DFT results

β-MgPd3 (Pm-3m)
functional: rev-vdW-DF2
density of states within about 0.2 eV of the Fermi energy: 1.000 states/eV per atom